Computed values

HISS gives K2MoCl4Br2 (space group I4/mmm, No. 139) a volume of 29 Å^3/atom.
PBEsol predicts that KBaTi2O6 (space group Pmm2, No. 25) has a Debye temperature from elastic constants of 562.1 K.
r2SCAN gives Sc3Rh4Bi (space group R-3m, No. 166) an imaginary part of the interband dielectric function at 3 eV of 11 and an imaginary part of the interband dielectric function at 5 eV of 15.
r²SCAN+U gives Fe10OF19 (space group Amm2, No. 38) a me* of 8.40 m₀.
HSE06 predicts that YAgAu2 (space group I4/mmm, No. 139) has a calculated bandgap of 0.0 eV.
r2SCAN predicts that the Ca–Ga antisite pair in Ca6GaN5 (space group P63/mcm, No. 193) (charge: 0) has a site-exchange energy for two neighboring atoms of 3.09 eV.
r2SCAN gives HfWGe2Si2 (space group P4mm, No. 99) (lattice fixed to that of NbWGe2Si2) a mean NN distance of 2.609 Å and an average nearest-neighbor distance at the 10-coordinate Hf site of 2.769 Å.
HSE06 + spin-orbit coupling gives electrons in Rb3Sb2Br9 (space group P-3m1) a Seebeck coefficient (1e+18 cm⁻³ doping, 600 K) of -634 μV/K, a Seebeck coefficient (1e+19 cm⁻³ doping, 600 K) of -436 μV/K, a Seebeck coefficient (1e+20 cm⁻³ doping, 600 K) of -239 μV/K and a Seebeck coefficient (1e+21 cm⁻³ doping, 600 K) of -58 μV/K.
rVV10 gives C4S6 (space group P21/c, No. 14) an E_f of 0.2 eV/atom.
r²SCAN+rVV10 gives RbPuTe2 (space group P63/mmc, No. 194) a net magnetization of 1.2 μ_B/atom.
SOGGA predicts that Au2CdZn (space group P4/mmm, No. 123) has a lowest Γ-point phonon frequency excluding acoustic modes (imaginary reported as negative) of 65.52 cm^-1.
r²SCAN+U gives Sr3Co2RuO9 (space group P1) a shear modulus of 59.0 GPa, a Young's modulus of 156 GPa, a Poisson ratio (ν) of 0.33, a density of 5.80 g/cm3, a bulk modulus (K) of 148 GPa and a universal anisotropy factor AU of 1.1.
HSE06 gives Rb2Rh2USe6 (space group C2/m) a calculated minimum direct band gap of 1.71 eV.
MS2 gives YInGa2N4 (space group I-4) a harmonic average of the effective mass of holes over crystal directions of 1.303 m₀.
r²SCAN+rVV10 gives KCuZrCl6 (space group P-31c, No. 163) a distance between the nearest zirconium and chlorine atoms of 2.48 Å, a distance between the nearest copper and chlorine atoms of 2.52 Å and a distance between the nearest potassium and chlorine atoms of 3.07 Å.
r²SCAN+U gives CuNiF4 (space group P21/c) a B0 of 114 GPa.
r2SCAN predicts that Ca3Ge2As4 (space group P21/c, No. 14) has a Pugh ratio (K/G) of 1.41, a speed of sound (longitudinal) of 4.84 km/s, a speed of sound (transverse waves) of 2.92 km/s, a vm of 3.23 km/s, a TD of 331 K and a minimum lattice thermal conductivity of 0.70 W/m·K.
mBEEF predicts that Cd3Pb2Se5 (space group Imm2, No. 44) has a me* of 0.64 m₀.
Experiment gives Fe3PtN (Pm-3m) a saturation moment per atom of 1.58 μB (fcc). r²SCAN+SOC gives Fe3PtN (space group Pm-3m) a net magnetization of 1.7 μ_B/atom.
r²SCAN+rVV10 gives C6H6N2O4 (space group Pc, No. 7) a 2p-projected electron count per C site in the occupied bands of 2.3, a DOS-weighted average of E − E_VBM over occupied C 2p states of -5.73 eV, a 1s-projected electron count per H site in the occupied bands of 0.6, a DOS-weighted average of E − E_VBM over occupied H 1s states of -6.29 eV, a 2p-projected electron count per O site in the occupied bands of 4.7 and a DOS-weighted average of E − E_VBM over occupied O 2p states of -3.45 eV.
SG4 gives Ti2TaW5 (space group C2/m) (+4.5% biaxial strain in the (001) plane) a volume of 17 Å^3/atom.
r²SCAN+rVV10 gives glassy Zn0.78W0.15In0.07O1.335 (remark: a learned potential made the glass) a κ_min (Cahill-Pohl, 300 K) of 0.86 W/m·K, a Cahill-Pohl lower limit to the thermal conductivity at high T of 0.94 W/m·K, a longitudinal speed of sound of 4.56 km/s and a shear wave velocity of 2.23 km/s.
PBE0 predicts that Cl on O's site in cubic Y2O3 (space group Ia-3) has a (+1/0) donor level above the valence band of 5.28 eV and a (0/−1) acceptor level above the valence band of 5.55 eV.
r²SCAN shifted to the HSE06 gap gives Sr3La2PuN6 (space group C2/m, No. 12) a refractive index at 589 nm at 13° to the c axis of 2.73, an index of refraction along b at a wavelength of 589 nm of 2.98 and a RI at 589 nm (vibration direction 33° from a) of 3.14.